Bi4Se3S3 [Pmc21], S on Bi's site, site 2b at 0.5 0.21 0.65 by HSE → (+/-) CTL above the VBM 0.99 eV, (+/-) CTL below the CBM 0.70 eV
LiCmCu2P2 [No. 164] by r²SCAN → abs(ms) on Cm (SOC) 6.57 Bohr magnetons, total spin magnetic moment with spin-orbit coupling 6.83 μB per formula unit
LiTlCdSe3 [No. 8] by a model fitted to full electron-phonon transport (PBEsol, on bands fitted to HSE06's, with spin-orbit coupling) → (S²σ)_max for electrons 6.2 μW/(cm K²)
Rb2NaIrO6 [No. 225] by r²SCAN → CBM effective mass 1.20 m_e
AlRhNpO6 [No. 102] by r2SCAN+U → net spin moment 0.0 μB/atom
CeCr(BO3)2 [No. 148] by r2SCAN+U shifted to the HSE06 gap → refractive index in the long-wavelength limit 1.84, ε∞ 3.40, refractive index at 589 nm 1.87, optical anisotropy Δn in the long-wavelength limit 0.071, birefringence at 589 nm 0.075, Abbe no. 47
NiRh4In5 [No. 123] by r²SCAN → electronic DOS at the Fermi energy 0.38 per eV per atom
BaUON2 [P4/mmm] by r2SCAN shifted to the HSE06 gap+SOC → theoretical onset energy in excess of the band gap Eg 0.08 eV, direct absorption onset at α = 10 μm⁻¹ 2.18 eV, α at 589 nm (direct transitions only) 8.6 per μm, limiting efficiency of a 0.5-micrometre-thick solar cell based on the direct absorption spectrum 30.9 %
Cu2B2SeS3 [No. 5] by r²SCAN → maximum phonon frequency 692 cm^-1, highest LO phonon frequency at Γ 669 cm^-1, mean phonon frequency 318 cm^-1, Debye temperature from the mean phonon frequency 611 K, largest gap in the vibrational density of states (VDOS) 118 cm^-1, zero-point energy 59.2 meV per atom
caesium triborate [No. 19] by r²SCAN → rms displacement of Cs along the a axis at 298 K 0.136 Å, root mean square displacement (RMSD) of Cs along the crystallographic b axis at 298 K 0.158 Å, 298 K rms displacement ⟨u_c²⟩^(1/2) of cesium atoms 0.175 Å, rms displacement of B along the a axis at 298 K 0.117 Å, root mean square displacement (RMSD) of B along the crystallographic b axis at 298 K 0.083 Å, 298 K rms displacement ⟨u_c²⟩^(1/2) of boron atoms 0.114 Å
Ca2FeAlO6 [No. 14], neutral O vacancy (VO), O-rich regime by r²SCAN → defect formation energy 1.7 eV
TaRhZn [P63/mmc] by r²SCAN → theoretical bandgap energy 0.0 eV
MgRuSn4 [No. 140] by r2SCAN+SOC (remark: The undoped crystal's own electrons and holes change the coefficient by 10 μV/K or more up to 10²¹ per cm³ at 300 K, up to 10²¹ at 600 K and up to 10²¹ at 900 K, and the second set's often at heavier doping and lower temperature too. Those values, of which some even have their sign reversed, hang on the overlap, and on giving electrons and holes the same relaxation time. HSE06 gives these bands no gap) → S (undoped, τ ∝ 1/DOS, 300 K) 65 μV K⁻¹, S (undoped, τ ∝ 1/DOS, 600 K) 83 μV K⁻¹, S (undoped, τ ∝ 1/DOS, 900 K) 83 μV K⁻¹
Na3Ba3BiAs2 [No. 189] by r2SCAN+rVV10 → splitting of the top two valence bands 0.07 eV
MnFeB [No. 12] by r²SCAN → maximum local magnetic moment 2.55 Bohr magnetons, Js 0.00 T, magnitude of the spin polarisation of the Fermi-level density of states 0.00 %, E(lowest non-FM order) − E(FM) -5 meV per magnetic atom
B32 LiIn by revPBE → elastic stiffness c33 30.8 GPa, elastic stiffness c44 22.4 GPa, elastic stiffness c66 22.4 GPa [experimental value: C44 = 26.36 GPa (single crystal, 293 K, ultrasonic)]
ZnMnScS4 [Imma], (001) surface, ending in Mn2S4 over Zn by r²SCAN → work function Φ 6.0 eV
RuCo4NiAl2 [R-3m] by PET-OMat-S (machine-learned potential) → elastic stiffness c44 48.47 GPa, ν_VRH 0.369, isotropic aggregate VP 5.711 km/s, transverse sound velocity vt of the polycrystalline aggregate 2.600 km/s, Debye temperature ΘD from the average sound velocity 382.4 K
CeAg2TeO6 [No. 148] by r²SCAN → formation energy relative to the convex hull 2 meV per atom, E_coh per atom 4.49 eV atom⁻¹, density 7.21 g/cm³, E_form (SOC) -1.582 eV atom⁻¹
CaAs2O6 [No. 162], native Ca interstitial (Ca_i) by r2SCAN with HSE06 band edges (remark: further charges may be stable) → zero-phonon transition energy for hole capture by the q = 0 defect 3.57 eV, Franck–Condon shift for hole capture at charge 0 1.22 eV, mean phonon energy ħω for hole capture at q = 0 58 meV, lower limit on the Huang–Rhys factor for hole capture by a center of charge 0 21.0, classical NMP hole-capture barrier (initial charge state 0) 1.14 eV, luminescence band maximum for radiative capture of a hole by the defect with charge 0 2.36 eV
Sn5Te7 [No. 12] by r2SCAN+rVV10 → density 6.34 g/cm³, energy above the convex hull of competing phases 42 meV per atom, E_coh per atom 3.11 eV atom⁻¹, electronic DOS g(EF) 0.36 per eV per atom
C26H32N2 [No. 2] by r2SCAN+rVV10 → atomic volume 8 Å³ per atom
LaRh2Al3 [No. 191] by r²SCAN (remark: the magnetic order is undecided) → net spin moment 0.1 μB/atom
indium(II) sulfide, 2D sheet by r²SCAN → valence band maximum below the vacuum level 6.6 eV